Formula, Space group, Theory, Result
BaTlBi, P3m1, r²SCAN+rVV10, conventional cell volume 112.3 Å³; number of formula units Z 1
orthorhombic perovskite gadolinium orthogallate, -, r²SCAN, unit cell volume 224.4 Å³; number of atoms in the cell 20; volume per atom 11.22 Å³
Ag16Zn8MoSi7O32, P1, r²SCAN, cell volume V (64 atoms) 851.8 Å³; volume per atom 13.31 Å³
Pb5HgSTe5, Cm, PET-OMat-S (machine-learned potential), conventional cell volume 973.6 Å³; number of formula units Z 2
NaCl-type tin antimonide, -, r²SCAN+rVV10, cell volume V (Z = 4) 228.3 Å³; volume per atom 28.54 Å³
TaV2C2, "R-3m, no. 166", optB88-vdW, "volume of the conventional unit cell (hexagonal axes, Z = 3) 167.3 Å³"
Sr2TeS, P4/mmm, GGA-PBEsol, unit cell volume (4 atoms) 127.0 Å³; volume per atom 31.74 Å³
Pb5S2Te3, "C2/m, no. 12", HSE, volume of the unit cell 622.8 Å³; number of formula units Z 2
BiSb3STe5, "Pm, no. 6", HSE06+D3(BJ), unit cell volume 295.4 Å³; number of formula units Z 1; volume per atom 29.54 Å³
TaMo3Se7Te, "P3m1, no. 156", HSE06+D3(BJ), unit cell volume 236.3 Å³; number of atoms in the cell 12
CaPbBi2O8, P2, r²SCAN, volume of the unit cell (12 atoms) 165.1 Å³
Ca2SnS4, "Cmmm, no. 65", r²SCAN+rVV10, unit cell volume (14 atoms) 348.6 Å³
TaRh2, "Cmcm, no. 63", r²SCAN, unit-cell volume 179.8 Å³; number of formula units Z 4
CdZnHg2Se3Te, "Cm, no. 8", WC, unit cell volume 468.3 Å³; number of formula units Z 2
RbHgSe, "Cmcm, no. 63", GGA-PBE, conventional cell volume (12 atoms) 434.7 Å³; volume per atom 36.22 Å³
Nb3VB4, "Pm, no. 6", PET-OMat-S (machine-learned potential), unit-cell volume (Z = 1) 88.23 Å³